DFT results

Sr3CoO5 (space group I4/mcm) | r2SCAN+U | electrons per atom (filled shells, Co 3d): 6.7 | band centre from the valence band top (filled shells, Co 3d): -5.81 eV | electrons per atom (filled shells, O 2p): 5.2 | band centre from the valence band top (filled shells, O 2p): -2.40 eV
monoclinic Pd2PtAg2Au2 (space group C2/m) | DFT (r2SCAN) | electrons per atom (filled shells, Pd 4d): 9.4 | band centre from the Fermi level (filled shells, Pd 4d): -2.21 eV | electrons per atom (filled shells, Pt 5d): 9.2 | band centre from the Fermi level (filled shells, Pt 5d): -2.35 eV | electrons per atom (filled shells, Ag 4d): 9.8 | band centre from the Fermi level (filled shells, Ag 4d): -4.35 eV
Rb3Ag2PdF9 (space group P-3m1) | DFT (r2SCAN) | electrons per atom (filled shells, Rb 4p): 6.0 | band centre from the Fermi level (filled shells, Rb 4p): -9.69 eV | electrons per atom (filled shells, Ag 4d): 9.6 | band centre from the Fermi level (filled shells, Ag 4d): -2.37 eV | electrons per atom (filled shells, Pd 4d): 8.0 | band centre from the Fermi level (filled shells, Pd 4d): -3.42 eV
monoclinic Li2Nb4O11 (space group C2/m) | r2SCAN+rVV10 | electrons per atom (filled shells, Nb 4d): 2.6 | band centre from the valence band top (filled shells, Nb 4d): -3.27 eV | electrons per atom (filled shells, O 2p): 4.8 | band centre from the valence band top (filled shells, O 2p): -2.09 eV
C16H13NO2 (space group P-1) | r2SCAN+rVV10 | electrons per atom (filled shells, C 2p): 2.8 | band centre from the valence band top (filled shells, C 2p): -4.45 eV | electrons per atom (filled shells, H 1s): 0.7 | band centre from the valence band top (filled shells, H 1s): -5.28 eV | electrons per atom (filled shells, O 2p): 4.7 | band centre from the valence band top (filled shells, O 2p): -3.20 eV
tetragonal LaRh2GeSb (space group P4/nmm) | DFT (r2SCAN) | electrons per atom (filled shells, La 5d): 2.2 | band centre from the Fermi level (filled shells, La 5d): -2.49 eV | electrons per atom (filled shells, La 4f): 0.2 | band centre from the Fermi level (filled shells, La 4f): -1.84 eV | electrons per atom (filled shells, Rh 4d): 8.4 | band centre from the Fermi level (filled shells, Rh 4d): -2.67 eV
ScV6Sn4 (space group R-3m) | DFT (r2SCAN) | electrons per atom (filled shells, Sn 5p): 3.1 | band centre from the Fermi level (filled shells, Sn 5p): -3.14 eV
trigonal Ba3MnSn2O9 (space group P-3m1) | r2SCAN+U | electrons per atom (filled shells, Sn 5p): 0.9 | band centre from the valence band top (filled shells, Sn 5p): -4.11 eV | electrons per atom (filled shells, O 2p): 5.2 | band centre from the valence band top (filled shells, O 2p): -1.86 eV
tetragonal Mg3MoPt12 (space group P4/mmm) | DFT (r2SCAN) | electrons per atom (filled shells, Mo 4d): 5.1 | band centre from the Fermi level (filled shells, Mo 4d): -3.59 eV | electrons per atom (filled shells, Pt 5d): 9.0 | band centre from the Fermi level (filled shells, Pt 5d): -3.51 eV
monoclinic Ca2IrSi2 (space group C2/m) | DFT (r2SCAN) | electrons per atom (filled shells, Ir 5d): 8.3 | band centre from the Fermi level (filled shells, Ir 5d): -3.18 eV | electrons per atom (filled shells, Si 3p): 3.4 | band centre from the Fermi level (filled shells, Si 3p): -2.81 eV
tetragonal Y2ScGe2 (space group P4/mbm) | DFT (r2SCAN) | electrons per atom (filled shells, Y 4d): 2.1 | band centre from the Fermi level (filled shells, Y 4d): -2.03 eV | electrons per atom (filled shells, Sc 3d): 1.6 | band centre from the Fermi level (filled shells, Sc 3d): -1.43 eV | electrons per atom (filled shells, Ge 4s): 1.3 | band centre from the Fermi level (filled shells, Ge 4s): -8.66 eV
EuAl2Se4 (space group Cccm) | r2SCAN+rVV10 | electrons per atom (filled shells, Eu 5d): 1.2 | electrons per atom (filled shells, Eu 4f): 7.0 | band centre from the valence band top (filled shells, Eu 4f): -0.07 eV | electrons per atom (filled shells, Al 3p): 1.6 | electrons per atom (filled shells, Se 4p): 4.6 | band centre from the valence band top (filled shells, Se 4p): -4.07 eV
triclinic Ce6IrBr10 (space group P-1) | r2SCAN+U | electrons per atom (filled shells, Ce 5d): 1.8 | band centre from the valence band top (filled shells, Ce 5d): -3.29 eV | electrons per atom (filled shells, Ce 4f): 1.2 | band centre from the valence band top (filled shells, Ce 4f): -1.45 eV | electrons per atom (filled shells, Ir 5d): 7.7 | band centre from the valence band top (filled shells, Ir 5d): -3.04 eV
tetragonal AgAu7Zn2 (space group I4/mmm) | DFT (r2SCAN) | electrons per atom (filled shells, Ag 4d): 9.9 | band centre from the Fermi level (filled shells, Ag 4d): -4.56 eV | electrons per atom (filled shells, Au 5d): 9.8 | band centre from the Fermi level (filled shells, Au 5d): -4.53 eV | electrons per atom (filled shells, Zn 3d): 10 | band centre from the Fermi level (filled shells, Zn 3d): -7.61 eV
hexagonal Hf4C2PS (space group P-6m2) | DFT (r2SCAN) | electrons per atom (filled shells, Hf 5d): 2.9 | band centre from the Fermi level (filled shells, Hf 5d): -3.76 eV | electrons per atom (filled shells, C 2p): 3.4 | band centre from the Fermi level (filled shells, C 2p): -3.54 eV | electrons per atom (filled shells, P 3p): 3.8 | band centre from the Fermi level (filled shells, P 3p): -3.13 eV
CaPaAsO2 (space group I4mm) | DFT (r2SCAN) | electrons per atom (filled shells, As 4p): 4.0 | band centre from the valence band top (filled shells, As 4p): -1.67 eV | electrons per atom (filled shells, O 2p): 4.7 | band centre from the valence band top (filled shells, O 2p): -5.04 eV